Calculated properties

Calculations on tetragonal Cr3MnSn2 (P4mm) with N12 yield a volume of the conventional unit cell (Z = 1) of 82.82 Å³.
With DFT (PBEsol), we obtain for W3Ag (Pm-3m) a cell volume of 62.54 Å³ and a number of formula units Z of 1.
Calculations on LiTi2N3 (Cmcm) with DFT (r2SCAN) yield a unit-cell volume of 266.9 Å³ and a number of formula units Z of 4.
With DFT (r2SCAN), we obtain for orthorhombic Fe6Ga6Mn (Immm) a cell volume V (26 atoms) of 356.5 Å³ and a volume per atom of 13.71 Å³.
With r2SCAN+rVV10, we obtain for tetragonal MgMn5O8 (I-4m2) a conventional cell volume of 304.6 Å³ and a number of formula units Z of 2.
With MACE-MPA-0 (machine-learned potential), we obtain for Pd6Cu2B (Fm-3m) a cell volume of 508.1 Å³ and a number of atoms in the cell of 36.
Calculations on orthorhombic carborundum (Pmma) with DFT (PBEsol) yield a volume of the unit cell of 84.87 Å³, a number of formula units Z of 4 and a volume per atom of 10.61 Å³.
Calculations on tetragonal CoHfInTi (P4mm) with DFT (PBEsol) yield a unit cell volume (Z = 1) of 67.04 Å³ and a volume per atom of 16.76 Å³.
With DFT (r2SCAN), we obtain for L10 CdPt a unit-cell volume of 34.04 Å³ and a number of formula units Z of 1.
With PET-OMat-S (machine-learned potential), we obtain for SnSi (F-43m) a volume of the unit cell of 223.9 Å³, a number of atoms in the cell of 8 and a volume per atom of 27.98 Å³.
Calculations on tetragonal Be2Ni3 (I4/mmm) with DFT (r2SCAN) yield a volume of the unit cell of 90.00 Å³ and a number of atoms in the cell of 10.
Calculations on hexagonal Al3C3Sc (P63/mmc) with DFT (r2SCAN) yield a unit cell volume (14 atoms) of 162.1 Å³.
With DFT-LDA, we obtain for monoclinic Cu3Pd2 (C2/m) a unit cell volume (Z = 2) of 123.7 Å³.
With DFT (PBEsol), we obtain for rhombohedral CoFeNi2 (R-3m) a volume of the unit cell (hexagonal axes) of 126.9 Å³ and a number of formula units Z of 3.
With DFT (PBEsol), we obtain for La2TiTe (R-3m) (remark: not the ground state) a volume of the conventional unit cell (hexagonal axes) of 369.2 Å³, a number of atoms in the cell of 12 and a volume per atom of 30.77 Å³.
Calculations on orthorhombic Na2PtS2 (Immm) with HSE12s+SOC yield a unit-cell volume of 200.1 Å³ and a number of atoms in the cell of 10.
Calculations on monoclinic ordered Sn0.125Ge0.875Se (Cm) with r2SCAN+rVV10 yield a volume of the unit cell of 774.1 Å³ and a number of atoms in the cell of 32.
With PET-MAD-S 1.6 (machine-learned potential), we obtain for In4AlP3As2 (Cm) a unit cell volume of 513.6 Å³ and a number of formula units Z of 2.
Calculations on tetragonal AlFe3GeSi (P4/nmm) with DFT (PBEsol) yield a conventional cell volume (12 atoms) of 133.7 Å³.
Calculations on orthorhombic ordered Hg0.5Zn0.5O (Cmmm) with DFT (PBE) yield a unit cell volume (16 atoms) of 254.8 Å³.
Calculations on monoclinic Hg4Se2Te3Zn (Cm) with DFT (PBEsol) yield a conventional cell volume of 614.6 Å³ and a number of formula units Z of 2.
Calculations on orthorhombic MgSn2Y2Zn (Immm) with DFT (r2SCAN) yield a cell volume of 291.7 Å³, a number of atoms in the cell of 12 and a volume per atom of 24.31 Å³.
With optB88-vdW, we obtain for trigonal GeSi5 (P3m1) a unit-cell volume (6 atoms) of 125.6 Å³.
With PET-MAD-S 1.6 (machine-learned potential), we obtain for rhombohedral MgPb3S2Se2 (R3m) a unit cell volume (hexagonal axes, Z = 3) of 618.7 Å³.